SevenNet-l3i5+D3(BJ) (machine-learned potential) predicts that Na3AuO in Pm-3m, no. 221 has a cell volume V of 93.01 Å³ and a number of formula units Z of 1. r2SCAN predicts that TiGa3Si2 in Pmma, no. 51 has a cell volume V (Z = 12) of 1227 Å³. r²SCAN+U gives KLa2CuO4 in P-3m1, no. 164 a cell volume V (Z = 1) of 146.8 Å³. r2SCAN gives Gd2Cu2As3O in P4/nmm, no. 129 a cell volume V of 285.0 Å³ and a number of formula units Z of 2. PBE gives BaAs3 in C2/m, no. 12 a cell volume V (Z = 4) of 452.8 Å³. r2SCAN predicts that Na4Ni3TeO8 in R-3m, no. 166 has a cell volume V (hexagonal axes, Z = 3) of 514.6 Å³. r2SCAN predicts that BaTc2As2 in I4/mmm has a cell volume V (10 atoms) of 219.7 Å³. PET-OMat-S (machine-learned potential) predicts that manganese gallium selenide (MnGa2Se4) in I-42m, no. 121 has a cell volume V (14 atoms) of 357.5 Å³ and a volume per atom of 25.54 Å³. r2SCAN predicts that rock-salt InN in Fm-3m has a cell volume V of 100.9 Å³ and a number of formula units Z of 4. r2SCAN predicts that Ba2ZnH6 in C2 has a cell volume V (18 atoms) of 309.1 Å³. PET-MAD-S 1.6 (machine-learned potential) predicts that CsCl-type cesium hydride in Pm-3m, no. 221 has a cell volume V of 55.70 Å³ and a number of atoms in the cell of 2. PET-OMat-S (machine-learned potential) predicts that La4SnGe3 in Cm has a cell volume V of 456.4 Å³ and a number of atoms in the cell of 16. HSE06 gives MgY3Si2 in P4/mmm a cell volume V of 141.0 Å³ and a number of formula units Z of 1. r2SCAN predicts that BaSrY2O5 in P-1 has a cell volume V (18 atoms) of 300.5 Å³. PBEsol predicts that Bi2InS4I in C2/m, no. 12 has a cell volume V of 425.2 Å³ and a number of formula units Z of 2. r2SCAN predicts that Sc5O5N in C2/m, no. 12 has a cell volume V (Z = 2) of 255.6 Å³ and a volume per atom of 11.62 Å³.